{"formula": "LaRu2GeSi", "sg": "#107", "case": "under biaxial strain of +2.25% in the (001) plane, other dimensions fixed", "xc": "PBEsol+DMFT", "electronic heat capacity coefficient γ [mJ/(mol K²)]": 5.380}
{"formula": "zirconium niobium boride ZrNbB4", "sg": "#47", "case": "superlattice with a 1 + 1 repeat", "xc": "PBEsol+DMFT", "electronic heat capacity coefficient γ [mJ/(mol K²)]": 3.912}
{"formula": "NbGeAs", "sg": "P4/nmm", "case": "(100) surface, 7.1 Å film", "xc": "PBEsol+DMFT", "electronic heat capacity coefficient γ [mJ/(mol K²)]": 4.371}
{"formula": "Lu2IrNi3", "sg": "R-3m", "xc": "PBEsol+DMFT", "electronic heat capacity coefficient γ [mJ/(mol K²)]": 17.724}
{"formula": "zirconium ruthenium silicide Zr2RuSi2", "sg": "#127", "xc": "PBEsol+DMFT", "electronic heat capacity coefficient γ [mJ/(mol K²)]": 3.905}
{"formula": "zirconium titanium carbide ZrTiC", "sg": "#189", "xc": "PBEsol+DMFT", "electronic heat capacity coefficient γ [mJ/(mol K²)]": 4.914}
{"formula": "V-Mn-Co-Zn compound V3Mn5Co3Zn", "sg": "#156", "xc": "PBEsol+DMFT", "electronic heat capacity coefficient γ [mJ/(mol K²)]": 52.22}
{"formula": "magnesium lanthanum palladium germanide MgLaPd2Ge2", "sg": "#164", "case": "(10-10)-oriented surface, 7.5 Å thick", "xc": "PBEsol+DMFT", "electronic heat capacity coefficient γ [mJ/(mol K²)]": 7.248}
{"formula": "Ni-Rh-Pd-Ga compound NiRhPdGa", "sg": "#216", "case": "under biaxial strain of +2% in the (001) plane, other dimensions fixed", "xc": "PBEsol+DMFT", "electronic heat capacity coefficient γ [mJ/(mol K²)]": 33.696}
{"formula": "Ta4Co7RuAl4", "sg": "P-43m", "xc": "PBEsol+DMFT", "electronic heat capacity coefficient γ [mJ/(mol K²)]": 62.11}
{"formula": "Sc3Ti3FeBiSb", "sg": "#190", "xc": "PBEsol+DMFT", "electronic heat capacity coefficient γ [mJ/(mol K²)]": 58.770}
{"formula": "monoclinic NbTe2", "sg": "#12", "xc": "PBEsol+DMFT", "electronic heat capacity coefficient γ [mJ/(mol K²)]": 3.171, "measured": "Sommerfeld coefficient 3 mJ/(mol K²)"}
{"formula": "Mn-Co-Ni compound Mn6CoNi", "sg": "#187", "case": "superlattice with a 1 + 1 repeat", "xc": "PBEsol+DMFT", "electronic heat capacity coefficient γ [mJ/(mol K²)]": 40.648}
{"formula": "CV2", "sg": "P-3m1", "case": "+1% uniaxial strain along [0001]", "xc": "PBEsol+DMFT", "electronic heat capacity coefficient γ [mJ/(mol K²)]": 3.066, "measured": "unstrained VC0.5 (alloy, orthorhombic, Pbcn): Sommerfeld coefficient 2.27 mJ/(mol K²)"}
{"formula": "praseodymium copper oxide PrCuO3", "sg": "#167", "case": "+1.12% shear deformation between [11-20] and [0001]", "xc": "PBEsol+DMFT", "electronic heat capacity coefficient γ [mJ/(mol K²)]": 4.185}
{"formula": "Ti-Pt-Zn compound TiPt3Zn2", "sg": "#123", "xc": "PBEsol+DMFT", "electronic heat capacity coefficient γ [mJ/(mol K²)]": 9.804}
{"formula": "nickel phosphide Ni3P", "sg": "#182", "xc": "PBEsol+DMFT", "electronic heat capacity coefficient γ [mJ/(mol K²)]": 4.856, "measured": "Ni3P (I-4): Sommerfeld coefficient 5.76 mJ/(mol K²) (single crystal)"}
{"formula": "Ru-Ni-Ga compound RuNi2Ga3", "sg": "#123", "case": "(101)-oriented surface, 8.4 Å thick", "xc": "PBEsol+DMFT", "electronic heat capacity coefficient γ [mJ/(mol K²)]": 11.628}
{"formula": "TaVNi6", "sg": "Cmmm", "xc": "PBEsol+DMFT", "electronic heat capacity coefficient γ [mJ/(mol K²)]": 13.704}
{"formula": "Co-Ni compound CoNi5", "sg": "#10", "case": "biaxial ε∥ = +1.5%, (100) plane", "xc": "PBEsol+DMFT", "electronic heat capacity coefficient γ [mJ/(mol K²)]": 142.38}
{"formula": "Mn-Pt compound Mn3Pt", "sg": "#221", "case": "(111)-oriented surface, 4.1 Å thick", "xc": "PBEsol+DMFT", "electronic heat capacity coefficient γ [mJ/(mol K²)]": 28.816}
{"formula": "Ti-Cu-Al compound TiCu2Al4", "sg": "#166", "case": "with the lattice vectors of TiPt2Al4", "xc": "PBEsol+DMFT", "electronic heat capacity coefficient γ [mJ/(mol K²)]": 6.874}
{"formula": "lead niobium oxide Pb2NbO4", "sg": "#139", "xc": "PBEsol+DMFT", "electronic heat capacity coefficient γ [mJ/(mol K²)]": 9.044}
{"formula": "Co-Pt-Ni compound Co2Pt3Ni2", "sg": "#107", "case": "+1.2% uniaxial strain parallel to [110]", "xc": "PBEsol+DMFT", "electronic heat capacity coefficient γ [mJ/(mol K²)]": 128.45}
{"formula": "HfMoSi4C6", "sg": "#25", "xc": "PBEsol+DMFT", "electronic heat capacity coefficient γ [mJ/(mol K²)]": 4.79}
{"formula": "TiSCl", "sg": "#12", "xc": "PBEsol+DMFT", "electronic heat capacity coefficient γ [mJ/(mol K²)]": 9.306}
{"formula": "lanthanum nickel oxide La2NiO2", "sg": "#139", "case": "with the lattice vectors of La2NiN2", "xc": "PBEsol+DMFT", "electronic heat capacity coefficient γ [mJ/(mol K²)]": 7.260}
{"formula": "gadolinium cobalt silicide GdCoSi3", "sg": "#42", "xc": "PBEsol+DMFT", "electronic heat capacity coefficient γ [mJ/(mol K²)]": 3.930}
{"formula": "Mo3VSe4Te4", "sg": "#6", "case": "-3% uniaxial strain parallel to [010]", "xc": "PBEsol+DMFT", "electronic heat capacity coefficient γ [mJ/(mol K²)]": 14.69}
{"formula": "Co-Ag compound Co4Ag", "sg": "#71", "xc": "PBEsol+DMFT", "electronic heat capacity coefficient γ [mJ/(mol K²)]": 104.45}
{"formula": "V4NO", "sg": "I41md", "case": "on the lattice of Ti4NO", "xc": "PBEsol+DMFT", "electronic heat capacity coefficient γ [mJ/(mol K²)]": 18.996}
{"formula": "Ru-Ag compound RuAg4", "sg": "#166", "xc": "PBEsol+DMFT", "electronic heat capacity coefficient γ [mJ/(mol K²)]": 16.400}